First-principles data

formula & symmetry & system & theory & remark & result \\
\hline
K3Pm2TmSe6 & C2/m & - & r2SCAN+rVV10 & 4f levels left out & energy above hull 4 meV/atom; density 4.97 g/cm³ \\
barium hafnium nitride BaHfN$_{2}$ & Pna2$_{1}$ & Va$_\text{N}^{0}$ & DFT-r2SCAN & - & change of the net moment by a vacancy 1 μB \\
cesium niobium oxide CsNb$_{4}$O$_{10}$ & Cm & - & DFT-r2SCAN & - & volume 18.0 Å³/atom \\
bismuth molybdenum oxide Bi$_{10}$Mo$_{3}$O$_{24}$ & C2 & - & DFT-r2SCAN & - & hole Frohlich coupling 9.43; mean longitudinal polar phonon 43 meV \\
intermetallic Sc$_{6}$Zn$_{5}$ & Immm & - & DFT-r2SCAN & - & resistivity times mean free path along worst axis 18.0 ×10⁻¹⁶ Ω m² \\
Sr3Cr2O8 & P-1 & - & r2SCAN+U & - & other spins edge below the valence band top 2.28 eV; other spins edge above the conduction band bottom 0.87 eV \\
La4Rh3Ga & Pmm2 & - & DFT-r2SCAN & - & plasma frequency 3.02 eV; rms Fermi velocity 3.87 ×10⁵ m/s; resistivity times mean free path 22.3 ×10⁻¹⁶ Ω m²; lowest plasma frequency 2.26 eV; highest plasma frequency 3.34 eV; resistivity times mean free path along best axis 17.9 ×10⁻¹⁶ Ω m² \\
MgAlAsSe & R3m & - & r2SCAN+rVV10 & - & formation energy -0.97 eV/atom \\